Compound; Space group; Theory; Remark; Result
Ba3Er2O5F2; I4/mmm, No. 139; DFT (r2SCAN); 4f levels left out; "hull distance 8 meV per atom; volumetric mass density 6.76 g/cm3"
Tl3Pb2TaS6; C2/m, No. 12; r²SCAN+rVV10; -; "hull distance 3 meV per atom; crystal binding energy relative to isolated atoms 4.09 eV per atom; volumetric mass density 7.61 g/cm3; formation enthalpy with spin-orbit coupling -0.670 eV per atom"
alluaudite-type NaCo3(HPO4)2(PO4); -; r²SCAN+U; -; "hull distance 0.0 meV per atom; volumetric mass density 3.77 g/cm3"
CuSnSbO6; P4_2nm, No. 102; DFT (r2SCAN); -; "hull distance 28 meV per atom; crystal binding energy relative to isolated atoms 4.33 eV per atom; volumetric mass density 6.61 g/cm3; formation enthalpy with spin-orbit coupling -1.354 eV per atom"
Tl2BaPaCl8; Pmmm, No. 47; r²SCAN+rVV10; -; "hull distance 53 meV per atom; crystal binding energy relative to isolated atoms 4.11 eV per atom; volumetric mass density 4.82 g/cm3; formation enthalpy with spin-orbit coupling -2.055 eV per atom"
Cs2Al2Si3S10; Fdd2; r²SCAN+rVV10; -; "hull distance 18 meV per atom; crystal binding energy relative to isolated atoms 4.36 eV per atom; volumetric mass density 2.66 g/cm3"
C18H26; P-1; r²SCAN+rVV10; -; "hull distance 113 meV per atom; crystal binding energy relative to isolated atoms 4.61 eV per atom; volumetric mass density 1.19 g/cm3"
ScIn2CrO6; R3, No. 146; r²SCAN+U; -; "hull distance 54 meV per atom; volumetric mass density 6.03 g/cm3"
ZnNiP2O7; P21/c; r²SCAN+U; -; "hull distance 0.0 meV per atom; volumetric mass density 4.16 g/cm3"
Tm3GaO6; Cmc2_1, No. 36; DFT (r2SCAN); 4f levels left out; "hull distance 7 meV per atom; volumetric mass density 8.90 g/cm3"
BaBeSiO4; Cm, No. 8; DFT (r2SCAN); -; "hull distance 8 meV per atom; crystal binding energy relative to isolated atoms 6.31 eV per atom; volumetric mass density 4.14 g/cm3"
Cs2NiSF6; I4/mmm, No. 139; r²SCAN+U; -; "hull distance 178 meV per atom; volumetric mass density 4.44 g/cm3"
Na3V3O8; C2/m, No. 12; r²SCAN+U; -; "hull distance 8 meV per atom; volumetric mass density 3.30 g/cm3"
C5H6Br2N2O2; Pnma; r²SCAN+rVV10; -; "hull distance 344 meV per atom; crystal binding energy relative to isolated atoms 4.39 eV per atom; volumetric mass density 2.44 g/cm3"
Sr3TeSe2; Immm; r²SCAN+rVV10; -; "hull distance 22 meV per atom; crystal binding energy relative to isolated atoms 4.54 eV per atom; volumetric mass density 4.65 g/cm3; formation enthalpy with spin-orbit coupling -2.246 eV per atom"
Sr2EuBiO6; R-3, No. 148; DFT (r2SCAN); -; "hull distance 16 meV per atom; crystal binding energy relative to isolated atoms 4.96 eV per atom; volumetric mass density 6.84 g/cm3; formation enthalpy with spin-orbit coupling -2.416 eV per atom"